Calculated properties

| Formula | Functional | Remark | φBn [eV] | φBp [eV] |
|---|---|---|---|---|
| Cu2HgSiS4(010) with a PtSe2(0001) overlayer | r2SCAN+rVV10 with HSE06 band edges | this method failed a lab check: a barrier's change between two metals on one substrate | 0.836 | 0.805 |
| Nb3Ga contact to GaAs(110) | r2SCAN with HSE06 band edges | this method failed its lab check | 0.37 | 0.85 |